Simulation summary

Zr3BC3 (P4/mmm, no. 123) was studied in DFT-PBEsol, where its unit cell volume equals 84.58 Å³ and its number of atoms in the cell equals 7.

InGaAl2Sb4 (Cm, no. 8) was studied in DFT-PBEsol, where its cell volume (16 atoms) equals 482.9 Å³ and its volume per atom equals 30.18 Å³.

Sc5Co4In (P4/mmm, no. 123) was studied in DFT (r2SCAN), where its conventional cell volume (10 atoms) equals 169.6 Å³ and its volume per atom equals 16.96 Å³.

Within HSE06+D3(BJ), GaSe (C2/m, no. 12) is found to have a unit-cell volume of 565.6 Å³ and a number of atoms in the cell of 24.

Within PBE+D3(BJ), Zr2SeTe3 (P3m1, no. 156) is found to have a cell volume V of 164.1 Å³, a number of formula units Z of 1 and a volume per atom of 27.34 Å³.

GeC (P4_2/mnm, no. 136) was studied in DFT-PBEsol, where its cell volume V (Z = 4) equals 99.81 Å³.

Within rev-vdW-DF2, TiSnS4 (P2/m, no. 10) is found to have a unit-cell volume (Z = 1) of 126.8 Å³.

Within r²SCAN+rVV10, NaBaNbS4 (P2_1/c, no. 14) is found to have a conventional cell volume of 736.7 Å³, a number of formula units Z of 4 and a volume per atom of 26.31 Å³.